Calculated properties

r2SCAN+rVV10 with HSE06 band edges predicts that a film of C2/m HgCdO2(100) on C2/c SrSiO3(10-1) has a VBO (HgCdO2 − SrSiO3) of 1.74 eV and a CBO (HgCdO2 − SrSiO3) of -2.87 eV. PBEsol predicts that BaMnWO6 in #149 ([11-20] axis strained uniaxially by -2%) has a net magnetization of 0.33 μ_B/atom. PET-OMAD-S (machine-learned potential) gives HgZnSeTe in #9 (remark: without LO-TO splitting) a highest phonon wavenumber at q = 0 (without LO–TO splitting) of 213 cm⁻¹. GW (G0W0 from HSE06) gives IrBiAs in #14 a spectral weight of the quasiparticle peak at the VBM of 0.80 and a quasiparticle weight at the conduction band minimum of 0.78. r2SCAN gives La2CuAu2 in #12 (remark: metallic, and in good metals electrons carry most of the heat) a B/G ratio of 4.79, a speed of sound (longitudinal) of 2.87 km s⁻¹, a transverse sound velocity of 1.16 km s⁻¹, an average elastic wave velocity v_m of 1.31 km s⁻¹, a Debye characteristic temperature of 134 K and a minimum lattice contribution to the thermal conductivity of 0.34 W/(m·K). r2SCAN gives HfMn2 in #194 a shear modulus G of 91 GPa and an E of 207 GPa. r2SCAN+U gives Mn3TiO6 in #1 a m_e* at 21° from b of 1.7 mₑ, an electron effective mass m_e* at 18° from a of 2.4 mₑ and an electron effective mass m_e* at 12° from the (001) normal of 14 mₑ. HSE06 predicts that LuRuH4 in #40 has a calculated VBM–CBM gap of 0.00 eV. HSE06 gives half-Heusler VCoSn a calculated lowest direct bandgap of 1.825 eV and a hole conductivity effective mass (directional harmonic mean) of 1.313 mₑ. r2SCAN+SOC predicts that mobile electrons in Hg2GeSe4 in #82 (remark: The undoped crystal's own electrons and holes change the coefficient by 10 μV/K or more up to 10¹⁸ per cm³ at 900 K, and the second set's often at heavier doping and lower temperature too. Those values hang on the gap, and on giving electrons and holes the same relaxation time. r2SCAN usually makes a gap too narrow. HSE06 gives these bands a gap of 1.14 eV) has a S (300 K, doping 1e+18 cm⁻³) of -202 μV/K, a S (300 K, doping 1e+19 cm⁻³) of -68 μV/K and a S (300 K, doping 1e+20 cm⁻³) of -22 μV/K. PBEsol+DMFT at 600 K with a fixed double counting, paramagnetic gives Hf6TcFe5 in #71 a gap in the paramagnetic DMFT spectral function of 0.0 eV, a DFT+DMFT mass enhancement factor of 1.24, a DMFT electronic specific heat coefficient per formula unit of 8.7 mJ/(mol K²), an instantaneous local moment from dynamical mean-field theory of 1.645 μ_B and a long-time local moment from DMFT of 0.12 μ_B. r2SCAN gives Zr3Rh2AuZn3 in #189 an ω_p of 3.06 eV, a root mean square (RMS) electron velocity on the Fermi surface of 3.09 ×10⁵ m/s, a ρ_0λ product of 18.5 ×10⁻¹⁶ Ω m², a ħω_p,min of 2.66 eV, a maximum plasma frequency of 3.74 eV and a resistivity scaling figure of merit ρλ for the best axis of 13.3 ×10⁻¹⁶ Ω m².